AsTe7S16 (space group R-3m) | HSE06+D3 | formation enthalpy: 0.15 eV atom⁻¹
C10H8N2O2 (space group C2/c) | r2SCAN+rVV10 | formation enthalpy: -0.01 eV atom⁻¹
Ca1 Pt2 Sb2 (space group P21/m) | DFT-r2SCAN | formation enthalpy: -0.78 eV atom⁻¹
La2 P3 Pd4 (space group I-4m2) | DFT-r2SCAN | formation enthalpy: -1.19 eV atom⁻¹